AuNiSe2 (space group R-3m); HSE06; calculated energy gap 0.0 eV
C4H8AgFN8 (space group P-1); r2SCAN; r2SCAN Eg w/o SOC 4.09 eV
In5TiSc4 (space group P4/mmm); r2SCAN; shear modulus 48.8 GPa; elastic modulus (E) 121 GPa; Poisson ratio (ν) 0.24; D_calc 6.16 g/cm³; hydrostatic bulk modulus 76.2 GPa; universal elastic anisotropy index 0.30
NaCa2PuF8 (space group I4/mmm); r2SCAN+U; plutonium 6d occupation number per atom 0.9; VBM-referenced center of mass of the occupied Pu 6d partial DOS -6.27 eV; plutonium 5f occupation number per atom 5.2; VBM-referenced center of mass of the occupied Pu 5f partial DOS -0.59 eV; fluorine 2p occupation number per atom 5.7; VBM-referenced center of mass of the occupied F 2p partial DOS -5.46 eV
Ga2Pt9Pd (space group P4/mmm); r2SCAN; gallium 4p occupation number per atom 2.1; centre of gravity of the occupied Ga 4p states with respect to the Fermi energy -5.10 eV
C4H9Li2MoNO9 (space group C2/m); HSE06; calculated direct band gap 5.19 eV; calculated SOC-corrected band gap 5.18 eV
NiRhPdGa (space group F-43m); r2SCAN; magnetic moment on the nickel atom 0.87 μB; magnetic moment on the rhodium atom 0.24 μB; magnetic moment on the palladium atom 0.05 μB
Sc4SeS2 (space group R-3m); PBEsol; near-Fermi-level density of states (DOS, window half-width ≈ 0.2 eV) 0.613 states/eV per atom
wurtzite AlN (space group P6_3mc), Al vacancy defect neighboring a Ca atom occupying an Al lattice site; HSE06 (remark: Ca_Al–v_Al can rearrange into a lower defect); triple acceptor level (3-/2-) above Ev 2.67 eV; triple acceptor level (3-/2-) below Ec 2.93 eV
MgTe (space group R-3m); r2SCAN+rVV10; conduction-band effective mass 0.39 mₑ
C16H13N3S (space group P-1); r2SCAN+rVV10 shifted to the HSE06 gap; RI (long-wavelength limit) 1.91; optical permittivity ε_opt 3.64; n at 589 nm 2.01; static electronic birefringence 0.474; birefringence (λ = 589 nm) 0.614; V-number 8.9
In2Ca6O (space group Fm-3m), +2% equibiaxial strain in (110); LDA; near-Fermi-level density of states (DOS, window half-width ≈ 0.2 eV) 1.071 states/eV per atom
Ga2LiF6 (space group P4_2/mnm); r2SCAN; volume 11 Å³ per atom
AgNi6W (space group P4/mmm); r2SCAN; electric field gradient Vzz at W 0.96 ×10²¹ V/m²; quadrupole asymmetry parameter for tungsten 0.00; electric field gradient Vzz at Ag 1.19 ×10²¹ V/m²; quadrupole asymmetry parameter for silver 0.00
Al2InPd8 (space group P-1), neutral Al vacancy defect, 33-site supercell, all Δμ = 0 relative to the elemental phases; PBEsol; formation energy 3.4 eV
Pd7Ti2 (space group C2/m); LDA; near-Fermi-level density of states (DOS, window half-width ≈ 0.2 eV) 0.710 states/eV per atom